{"compound": "hcp palladium", "space_group": "No. 194", "method": "GGA-PBEsol", "unit cell volume [Å³]": 29.33, "number of atoms in the cell": 2}
{"compound": "orthorhombic Co2 Ta3 W1", "space_group": "No. 42", "method": "HSE", "unit cell volume (Z = 4) [Å³]": 356.8}
{"compound": "monoclinic O6 Re1 Sr2 Zr1", "space_group": "No. 14", "method": "r²SCAN", "unit cell volume (Z = 2) [Å³]": 263.0, "volume per atom [Å³]": 13.15}
{"compound": "tetragonal La1 Ru1 Si1", "space_group": "No. 129", "method": "BEEF-vdW", "unit cell volume (6 atoms) [Å³]": 129.0}
{"compound": "V5Ag", "space_group": "Cmmm", "method": "optB88-vdW", "unit cell volume (12 atoms) [Å³]": 168.1}
{"compound": "rhombohedral Cd1 S6 Zn5", "space_group": "No. 160", "method": "r2SCAN+rVV10", "unit cell volume (hexagonal axes, 36 atoms) [Å³]": 727.7, "volume per atom [Å³]": 20.21}
{"compound": "orthorhombic N1 Pt1 Zr2", "space_group": "No. 63", "method": "r²SCAN", "unit cell volume (16 atoms) [Å³]": 247.2, "volume per atom [Å³]": 15.45}
{"compound": "monoclinic S1 Te1 Zn2", "space_group": "No. 8", "method": "HSE", "unit cell volume [Å³]": 386.4, "number of formula units Z": 4}
{"compound": "trigonal Mo1 Se3 Sn2 Te3", "space_group": "No. 156", "method": "SCAN+rVV10", "unit cell volume (9 atoms) [Å³]": 242.3}
{"compound": "rhombohedral lead hafnate", "space_group": "No. 160", "method": "GGA-PBE", "unit cell volume (hexagonal axes, 15 atoms) [Å³]": 219.1}
{"compound": "tetragonal Ca1 Ru1 Sb1", "space_group": "No. 129", "method": "r²SCAN", "unit cell volume (6 atoms) [Å³]": 137.6, "volume per atom [Å³]": 22.94}
{"compound": "D03 LaMg₃", "method": "r²SCAN", "unit cell volume (16 atoms) [Å³]": 422.1}
{"compound": "BeBrCl", "space_group": "Cmmm", "method": "r2SCAN+rVV10", "unit cell volume (12 atoms) [Å³]": 274.0, "volume per atom [Å³]": 22.83}
{"compound": "W2CuAl5", "space_group": "P4/mmm", "method": "PET-OMAD-S (machine-learned potential)", "unit cell volume (Z = 1) [Å³]": 115.3}
{"compound": "KInS2", "space_group": "Pna21", "method": "GGA-PBEsol", "unit cell volume (Z = 4) [Å³]": 446.6}
{"compound": "LaPtCu4", "space_group": "F-43m", "method": "r²SCAN", "unit cell volume [Å³]": 367.4, "number of formula units Z": 4}
{"compound": "rhombohedral Mg1 Na2 O12 Sb4", "space_group": "No. 148", "method": "r²SCAN", "unit cell volume (hexagonal axes) [Å³]": 701.1, "number of atoms in the cell": 57}
{"compound": "Cu7Ga8Se16", "space_group": "P-4", "method": "r2SCAN+rVV10", "unit cell volume [Å³]": 677.4, "number of formula units Z": 1}
{"compound": "Ta7Ag", "space_group": "Im-3m", "method": "r²SCAN", "unit cell volume (16 atoms) [Å³]": 285.3, "volume per atom [Å³]": 17.83}
{"compound": "Cs2Pu2Cl7", "space_group": "Cmmm", "method": "r2SCAN+U", "unit cell volume [Å³]": 754.8, "number of formula units Z": 2}
{"compound": "C14 HfMn₂", "method": "BLYP", "unit cell volume [Å³]": 176.9, "number of atoms in the cell": 12}
{"compound": "rhombohedral Bi2 In1 Sb1 Se6", "space_group": "No. 160", "method": "PBE+D3(BJ)", "unit cell volume (hexagonal axes) [Å³]": 805.3, "number of formula units Z": 3}
{"compound": "monoclinic Cu3 Ni1 Rh1", "space_group": "No. 9", "method": "r²SCAN", "unit cell volume [Å³]": 236.2, "number of atoms in the cell": 20}
{"compound": "cubic Ni2 Y1", "space_group": "No. 227", "method": "DFT-LDA", "unit cell volume (24 atoms) [Å³]": 339.6}